Computed values

We ran r2SCAN+U shifted to the HSE06 gap on FeAuO4 in I4_1md and found that its long-wavelength index of refraction is 3.13, its electronic contribution to the dielectric constant is 9.78, its real part of the complex refractive index at 589 nm is 3.99, its long-wavelength birefringence is 0.188, its optical anisotropy Δn (589 nm) is 0.065 and its photon energy at which the direct absorption coefficient reaches 1 μm⁻¹ is 2.03 eV.
When BaCuPuS3 in Cmcm is calculated with r2SCAN shifted to the HSE06 gap, the long-wavelength index of refraction is 2.59, the electronic contribution to the dielectric constant is 6.68, the real part of the complex refractive index at 589 nm is 2.49, the long-wavelength birefringence is 0.217, the optical anisotropy Δn (589 nm) is 0.676 and the photon energy at which the direct absorption coefficient reaches 1 μm⁻¹ is 1.52 eV.
We ran r2SCAN+rVV10 shifted to the HSE06 gap on H4N2SO2 in Fdd2 and found that its long-wavelength index of refraction is 1.60, its electronic contribution to the dielectric constant is 2.57, its real part of the complex refractive index at 589 nm is 1.61, its long-wavelength birefringence is 0.072, its optical anisotropy Δn (589 nm) is 0.075 and its Abbe value is 73.
When HgRuBr2F4 in C2/m is calculated with r2SCAN+rVV10 shifted to the HSE06 gap, the long-wavelength index of refraction is 2.09, the electronic contribution to the dielectric constant is 4.38, the real part of the complex refractive index at 589 nm is 2.20, the long-wavelength birefringence is 0.434, the optical anisotropy Δn (589 nm) is 0.531 and the photon energy at which the direct absorption coefficient reaches 1 μm⁻¹ is 2.40 eV.
We ran r2SCAN+U shifted to the HSE06 gap on NiNbO4 in P2/c and found that its long-wavelength index of refraction is 2.89, its electronic contribution to the dielectric constant is 8.34, its real part of the complex refractive index at 589 nm is 3.83, its long-wavelength birefringence is 0.627, its optical anisotropy Δn (589 nm) is 0.986 and its photon energy at which the direct absorption coefficient reaches 1 μm⁻¹ is 1.86 eV.
When K2(O2)Cl2 in P-3m1 is calculated with r2SCAN+rVV10 shifted to the HSE06 gap, the long-wavelength index of refraction is 1.53, the electronic contribution to the dielectric constant is 2.34, the real part of the complex refractive index at 589 nm is 1.56, the long-wavelength birefringence is 0.057, the optical anisotropy Δn (589 nm) is 0.051 and the Abbe value is 21.
When Rb2NaPaTe4 in P2/m is calculated with r2SCAN+rVV10 shifted to the HSE06 gap, the long-wavelength index of refraction is 2.46, the electronic contribution to the dielectric constant is 6.07, the real part of the complex refractive index at 589 nm is 2.78, the long-wavelength birefringence is 0.286, the optical anisotropy Δn (589 nm) is 0.426 and the photon energy at which the direct absorption coefficient reaches 1 μm⁻¹ is 1.83 eV.
When C7H8O3S in P2_12_12_1 is calculated with r2SCAN+rVV10 shifted to the HSE06 gap, the long-wavelength index of refraction is 1.77, the electronic contribution to the dielectric constant is 3.13, the real part of the complex refractive index at 589 nm is 1.81, the long-wavelength birefringence is 0.159, the optical anisotropy Δn (589 nm) is 0.182 and the Abbe value is 24.
We ran r2SCAN+U+rVV10 shifted to the HSE06 gap on CsKVCl6 in Cm and found that its long-wavelength index of refraction is 1.92, its electronic contribution to the dielectric constant is 3.69, its real part of the complex refractive index at 589 nm is 2.05, its long-wavelength birefringence is 0.049, its optical anisotropy Δn (589 nm) is 0.062 and its photon energy at which the direct absorption coefficient reaches 1 μm⁻¹ is 2.51 eV.
We ran r2SCAN shifted to the HSE06 gap on CsSc(CO3)2 in C2/c and found that its long-wavelength index of refraction is 1.67, its electronic contribution to the dielectric constant is 2.78, its real part of the complex refractive index at 589 nm is 1.69, its long-wavelength birefringence is 0.109, its optical anisotropy Δn (589 nm) is 0.115 and its Abbe value is 49.
We ran r2SCAN shifted to the HSE06 gap on PbC4N6 in Pnma and found that its long-wavelength index of refraction is 1.95, its electronic contribution to the dielectric constant is 3.81, its real part of the complex refractive index at 589 nm is 2.01, its long-wavelength birefringence is 0.605, its optical anisotropy Δn (589 nm) is 0.666 and its Abbe value is 22.
We ran r2SCAN+U shifted to the HSE06 gap on Ba2MnHfO6 in Fm-3m and found that its long-wavelength index of refraction is 2.24, its electronic contribution to the dielectric constant is 5.02, its real part of the complex refractive index at 589 nm is 2.33, its Abbe value is 17, its photon energy at which the direct absorption coefficient reaches 1 μm⁻¹ is 3.68 eV and its computed onset energy in excess of the band gap Eg is 0.16 eV.
We ran r2SCAN shifted to the HSE06 gap on BaCuSi2As3 in Pnma and found that its long-wavelength index of refraction is 3.27, its electronic contribution to the dielectric constant is 10.7, its real part of the complex refractive index at 589 nm is 3.93, its long-wavelength birefringence is 0.265, its optical anisotropy Δn (589 nm) is 0.529 and its photon energy at which the direct absorption coefficient reaches 1 μm⁻¹ is 1.88 eV.
We ran r2SCAN+U+rVV10 shifted to the HSE06 gap on MoO2 in R3m and found that its long-wavelength index of refraction is 3.06, its electronic contribution to the dielectric constant is 9.33, its real part of the complex refractive index at 589 nm is 3.53, its long-wavelength birefringence is 1.139, its optical anisotropy Δn (589 nm) is 1.694 and its photon energy at which the direct absorption coefficient reaches 1 μm⁻¹ is 2.23 eV.
We ran r2SCAN+rVV10 shifted to the HSE06 gap on Mo2TeSe3 in P-6m2 and found that its long-wavelength index of refraction is 3.75, its electronic contribution to the dielectric constant is 14.1, its real part of the complex refractive index at 589 nm is 4.49, its long-wavelength birefringence is 0.803, its optical anisotropy Δn (589 nm) is 1.139 and its photon energy at which the direct absorption coefficient reaches 1 μm⁻¹ is 1.45 eV.
When AuInZrTe3 in P2_1/m is calculated with r2SCAN+rVV10 shifted to the HSE06 gap, the long-wavelength index of refraction is 4.45, the electronic contribution to the dielectric constant is 19.8, the real part of the complex refractive index at 589 nm is 4.10, the long-wavelength birefringence is 0.689, the optical anisotropy Δn (589 nm) is 0.522 and the photon energy at which the direct absorption coefficient reaches 1 μm⁻¹ is 0.43 eV.